RbNiPdF6 [C2] / r2SCAN+U shifted to the HSE06 gap / direct absorption edge (α = 1 μm⁻¹): 2.85 eV / computed absorption onset relative to the band gap: 0.03 eV / direct absorption edge (α = 10 μm⁻¹): 4.50 eV / α$_{dir}$(589 nm): 0.00 per μm / theoretical maximum power conversion efficiency of a 0.5 μm thick solar cell from direct absorption: 2.5 %
RbLiPdCl6 [P312] / r2SCAN+rVV10 shifted to the HSE06 gap / direct absorption edge (α = 1 μm⁻¹): 2.86 eV / computed absorption onset relative to the band gap: 0.04 eV / direct absorption edge (α = 10 μm⁻¹): 2.96 eV / α$_{dir}$(589 nm): 0.00 per μm / theoretical maximum power conversion efficiency of a 0.5 μm thick solar cell from direct absorption: 6.2 %